DFT results

Formula & Symmetry & Theory & Permittivity at 633 nm (ε1) & Permittivity at 633 nm (ε2) \\
\hline
InCu3Pd12 & P4/mmm & DFT (r2SCAN) & -12 & 18 \\
AgZnAl & Imm2 & DFT (r2SCAN) & -21 & 21 \\
SnGa2Sr3Si & Imm2 & DFT (r2SCAN) & 11 & 13 \\
AuPtMg & Cm & DFT (r2SCAN) & -6.2 & 17 \\
ordered Ba0.5Sr0.5NbO3 & P4/mmm & DFT (r2SCAN) & -1.3 & 0.30 \\
Al5Ag5Mg2 & Pmmm & DFT (r2SCAN) & -12 & 26 \\
ε-triiron carbide & - & DFT (r2SCAN) & 3.0 & 23 \\
Ir3RhCa2P4 & P-4m2 & DFT (r2SCAN) & -4.7 & 15 \\
Cu4Mg7Ca3 & C2/m & DFT (r2SCAN) & -18 & 7.5 \\
Ti2GaN & R3m & DFT (r2SCAN) & 4.1 & 18 \\
ZrScN2 & R-3m & DFT (r2SCAN) & -4.4 & 1.1 \\
Zn2ScGe & P4/mmm & DFT (r2SCAN) & -3.8 & 37 \\
Ga3Zn4La2Ge & P-4m2 & DFT (r2SCAN) & 0.85 & 28 \\
GaCu3Sr & Imma & DFT (r2SCAN) & -11 & 10 \\
MgSrGe & P-62m & DFT (r2SCAN) & 6.0 & 35 \\
TlAu3Cs4 & Pmm2 & DFT (r2SCAN) & 4.4 & 4.5 \\